Computed values

We ran r²SCAN+rVV10 on C16H6AuCuF10N2 (P1) and found that its per-atom electron population of the occupied Cu(3d) states is 9.7, its occupied Cu 3d band centre relative to the VBM is -1.23 eV, its per-atom electron population of the occupied Au(5d) states is 9.5, its occupied Au 5d band centre relative to the VBM is -2.44 eV, its per-atom electron population of the occupied C(2p) states is 2.5 and its occupied C 2p band centre relative to the VBM is -6.06 eV.

We ran DFT (r2SCAN) on GaCo2Ge2 (10-10) (P-3m1) (terminated by a half-occupied layer of Ga over CoGe) and found that its surface energy is 1.3 J/m^2.

We ran DFT (r2SCAN) on NbTaHfN3 (P3m1) and found that its ρ is 12.48 g/cm^3, its ⟨d_NN⟩ is 2.205 angstrom, its a-axis lattice constant is 3.136 angstrom, its unit cell dimension c is 7.724 angstrom and its mean Hf-site bond distance (CN = 6) is 2.220 angstrom.

When Ni6GaAl2 (P-3m1) is calculated with DFT (r2SCAN), the intraband plasma frequency is 4.55 eV, the rms band velocity at the Fermi level is 3.74 ×10⁵ m/s, the product of electrical resistivity ρ and carrier mean free path λ is 9.80 ×10⁻¹⁶ Ω m², the lowest Drude plasma frequency is 4.38 eV, the maximum plasma frequency is 4.63 eV and the resistivity × MFP along the best axis is 9.05 ×10⁻¹⁶ Ω m².

When C20H16MnN6O10 (P-1) is calculated with r²SCAN+rVV10, the m_e* is 8.40 m_0.

We ran DFT (r2SCAN) on Hf3ScKN5 (0001) (R3m) and found that its surface energy is 0.6 J/m^2.

We ran DFT (PBEsol) on Ca4CdSn2 (R-3m) (at 6 GPa) and found that its average volume per atom is 26 Å3/atom.

We ran DFT (r2SCAN) on Nb3Mo5 (Imm2) (remark: metallic, and in good metals electrons carry most of the heat) and found that its Pugh's ratio B/G is 2.38, its longitudinal sound velocity is 6.19 km s⁻¹, its transverse acoustic velocity is 3.21 km s⁻¹, its mean sound speed is 3.60 km s⁻¹, its Θ_D is 421 K and its κ_L,min is 1.1 W/m-K.

We ran DFT (r2SCAN) on Cu2YGe2 (I4/mmm) and found that its electron–phonon coupling constant λ is 0.27, its partial λ of the lowest three phonon branches relative to λ_tot is 34 %, its T_c is 0.00 K, its superconducting critical temperature T_c (anisotropic calculation) is 0.00 K, its γ (with electron-phonon mass enhancement) is 3.5 mJ/(K² mol of formula units) and its spin-summed density of states at the Fermi energy is 0.23 per eV per atom.

We ran DFT (PBEsol) on SnSc4N2S (P-6m2) and found that its minimum optical phonon frequency ω_min at the Γ point (imaginary modes negative) is 78.83 cm-1, its phonon-limited in-plane resistivity ρ_ab at 300 K is 13.32 μΩ-cm, its c-axis electron-phonon resistivity at 300 K is 169.8 μΩ-cm, its e-ph coupling constant is 0.232 and its mean free path l_e of conduction electrons at 300 K is 9.726 nm.

We ran r²SCAN+rVV10 with HSE06 band edges on Er at the Cu position in ordered CuAlTe1.5Se0.5 (C2, monoclinic) (remark: further charges may be stable; 4f levels left out) and found that its (2+/0) charge transition level above the VBM is 1.01 eV, its (2+/0) charge transition level below the CBM is 1.03 eV, its (0/2−) charge transition level above the VBM is 1.99 eV and its (0/2−) charge transition level below the CBM is 0.06 eV.

We ran DFT (r2SCAN) on NiAs-type TiS and found that its mean Ti on-site force constant is 147 N/m and its mean S on-site force constant is 181 N/m.